Calculated properties

r2SCAN+rVV10 predicts that PdTe<sub>2</sub> [Cmce, orthorhombic] has a calculated layer band gap of 0.23 eV, a calculated layer least direct gap of 0.81 eV and a calculated layer band gap with spin-orbit coupling of 0.00 eV.
HSE06 predicts that GeSiS<sub>3</sub> [P2<sub>1</sub>/c, monoclinic] has a calculated layer band gap of 3.31 eV.
HSE06 predicts that PtSe2 [R-3m] has a calculated layer band gap of 1.93 eV.
r2SCAN+rVV10 gives LiCe2Br6 [C2/m] a calculated layer band gap of 0.17 eV and a calculated layer least direct gap within one spin of 0.17 eV.